DFT results

[LAK] Sc3VRu4 in P4/mmm, No. 123: conventional cell volume (Z = 1) = 130.0 Å³, volume per atom = 16.25 Å³
[vdW-DF2] pentavanadium trisilicide (V5Si3) in I4/mcm, No. 140: unit-cell volume (32 atoms) = 436.5 Å³
[Stillinger-Weber (force field)] Cd3HgSe4 in P-43m, No. 215: volume of the unit cell = 222.4 Å³, number of atoms in the cell = 8, volume per atom = 27.80 Å³
[r2SCAN+U+rVV10] CsVMoCl6 in P3m1: unit cell volume = 269.2 Å³, number of atoms in the cell = 9
[r²SCAN] CdZnS2 in I-42d, No. 122: unit cell volume = 356.5 Å³, number of formula units Z = 4, volume per atom = 22.28 Å³
[r²SCAN] Pd5CuIn4 in P4/mmm: volume of the unit cell = 165.7 Å³, number of atoms in the cell = 10, volume per atom = 16.57 Å³
[PET-OMAD-S (machine-learned potential)] RuAl2 in I4/mmm, No. 139: conventional cell volume (6 atoms) = 81.96 Å³, volume per atom = 13.66 Å³
[r²SCAN] YNb2C3 in P6_3/mmc, No. 194: unit cell volume = 153.5 Å³, number of atoms in the cell = 12, volume per atom = 12.79 Å³